When Cu3RuF7 [Cm] is calculated with SevenNet-l3i5 (machine-learned potential), the lowest zone-center optical phonon frequency (negative if imaginary) is 51.21 1/cm.
When Sr2ScBiO6 [R-3] is calculated with SevenNet-0+D3(BJ) (machine-learned potential), the lowest zone-center optical phonon frequency (negative if imaginary) is -28.29 1/cm.
When Na4HF3 [Pm-3m] is calculated with r2SCAN, the lowest zone-center optical phonon frequency (negative if imaginary) is 143.8 1/cm, the mean electronic dielectric constant ε_∞ is 2.012, the direction-averaged n(0) is 1.419 and the double refraction (n_e − n_o) is 0.000.
We ran HSE06 on trigonal RbNaRhF6 [P312] and found that its lowest zone-center optical phonon frequency (negative if imaginary) is 21.09 1/cm.
When tetragonal AgY2AsTe2 [I-4m2] is calculated with r2SCAN, the lowest zone-center optical phonon frequency (negative if imaginary) is 22.77 1/cm.
When tetragonal MgSm2Y [P4mm] is calculated with PET-OMat-S (machine-learned potential), the lowest zone-center optical phonon frequency (negative if imaginary) is 75.00 1/cm.
We ran HSE06 on rhombohedral Ba2GaAl [R3m] and found that its lowest zone-center optical phonon frequency (negative if imaginary) is 53.72 1/cm.
We ran PBEsol on orthorhombic KAuS [Pnma] and found that its lowest zone-center optical phonon frequency (negative if imaginary) is 19.55 1/cm.
When trigonal Mn2Ga2S5 [P-3m1] is calculated with r²SCAN+rVV10 (remark: not the ground state), the lowest zone-center optical phonon frequency (negative if imaginary) is 40.06 1/cm.
When orthorhombic LaIn [Cmcm] is calculated with MACE-MPA-0 (machine-learned potential), the lowest zone-center optical phonon frequency (negative if imaginary) is 54.35 1/cm.
We ran PBEsol on orthorhombic TaVMo2 [Cmmm] and found that its lowest zone-center optical phonon frequency (negative if imaginary) is 104.5 1/cm, its electron-phonon coupling strength λ is 0.347 and its electronic mean free path at room temperature is 10.47 nm.
We ran PET-MAD-S 1.6 (machine-learned potential) on Au2Ag2Al [I4/mmm] and found that its lowest zone-center optical phonon frequency (negative if imaginary) is 54.20 1/cm.
When CdSnSe2 [P4/mmm] is calculated with PBEsol, the lowest zone-center optical phonon frequency (negative if imaginary) is 40.51 1/cm.
When orthorhombic Pt3PdSi2 [C222] is calculated with HSE12s, the lowest zone-center optical phonon frequency (negative if imaginary) is 86.53 1/cm.
When rhombohedral Pb4ZnS3Se2 [R3m] is calculated with PBEsol, the lowest zone-center optical phonon frequency (negative if imaginary) is 14.67 1/cm.
We ran HSE06 on monoclinic In2Ge2ScGaS6 [C2] and found that its lowest zone-center optical phonon frequency (negative if imaginary) is -149.8 1/cm.
We ran MACE-MPA-0 (machine-learned potential) on trigonal SnAu2InBi [P3m1] and found that its lowest zone-center optical phonon frequency (negative if imaginary) is 10.19 1/cm.
When Li2BaTiO4 [I-42m] (+0.75% uniaxial strain along [001]) is calculated with PBEsol, the lowest zone-center optical phonon frequency (negative if imaginary) is 143.8 1/cm, the mean electronic dielectric constant ε_∞ is 3.782, the direction-averaged n(0) is 1.945 and the double refraction (n_e − n_o) is 0.034.
When VGa [Cmmm] is calculated with LDA, the lowest zone-center optical phonon frequency (negative if imaginary) is 182.5 1/cm.
We ran PBEsol on monoclinic K2SnHfSe4 [P2/m] (+3.38% shear, axes [100] and [010]) and found that its lowest zone-center optical phonon frequency (negative if imaginary) is 54.97 1/cm.
We ran PET-OMat-S (machine-learned potential) on Rh4TiAl5 [P4/mmm] and found that its lowest zone-center optical phonon frequency (negative if imaginary) is 72.31 1/cm.
When Sr2EuCaMg2 [I4/mmm] is calculated with MACE-MPA-0 (machine-learned potential) (remark: not the ground state), the lowest zone-center optical phonon frequency (negative if imaginary) is 47.97 1/cm.
We ran r2SCAN on rhombohedral SrThBr6 [R-3] (ε_biax = -2% in the (0001) plane) and found that its lowest zone-center optical phonon frequency (negative if imaginary) is 35.00 1/cm, its mean electronic dielectric constant ε_∞ is 3.209, its direction-averaged n(0) is 1.791 and its double refraction (n_e − n_o) is 0.005.
We ran LDA on cubic NbV2 [Fd-3m] and found that its lowest zone-center optical phonon frequency (negative if imaginary) is 183.6 1/cm.